Formula & Symmetry & Theory & Result \\
\hline
IrIn6Sb2 & P-62m, No. 189 & r²SCAN+rVV10 & volume of the unit cell (9 atoms) 220.0 Å³ \\
AgAu6Al & P4/mmm, No. 123 & r²SCAN & unit cell volume 136.8 Å³; number of formula units Z 1 \\
Ba3Lu2S6 & I4/mmm, No. 139 & r²SCAN-L & cell volume 640.2 Å³; number of atoms in the cell 22 \\
CuPN2 & P-4m2, No. 115 & r²SCAN & unit-cell volume (4 atoms) 38.28 Å³ \\
Mn5Fe6Cu3 & P4mm, No. 99 & r²SCAN & volume of the unit cell 179.2 Å³; number of formula units Z 1 \\
BaSrZnTeO6 & P4/nmm, No. 129 & r²SCAN+rVV10 & cell volume (Z = 2) 257.8 Å³; volume per atom 12.89 Å³ \\
BaSr4SnS6 & C2/m & r²SCAN & unit cell volume 676.0 Å³; number of atoms in the cell 24; volume per atom 28.17 Å³ \\
CsCl-type ruthenium monosilicide & - & revPBE & conventional cell volume (Z = 1) 25.68 Å³ \\
AlSn & P63/mmc, No. 194 & r²SCAN & volume of the unit cell (4 atoms) 94.00 Å³ \\
Hf2TaNbSi2 & Immm, No. 71 & HSE06 & volume of the conventional unit cell 212.8 Å³; number of formula units Z 2; volume per atom 17.74 Å³ \\
MgSc2Ga & Fm-3m, No. 225 & PBEsol & conventional cell volume (16 atoms) 314.2 Å³ \\
Sr3PbTi2O9 & P4/mmm, No. 123 & PBE & cell volume 200.6 Å³; number of formula units Z 1 \\
Ho4FeAs & P4/mcc, No. 124 & PBE & conventional cell volume 291.8 Å³; number of formula units Z 2 \\
Rb3InH6 & P21/c, No. 14 & r²SCAN & unit cell volume 386.8 Å³; number of atoms in the cell 20 \\
ZnInSb & Pnma, No. 62 & r²SCAN+rVV10 & conventional cell volume 293.8 Å³; number of atoms in the cell 12; volume per atom 24.48 Å³ \\
VW2N3 & Amm2, No. 38 & PBE & unit cell volume 117.7 Å³; number of atoms in the cell 12 \\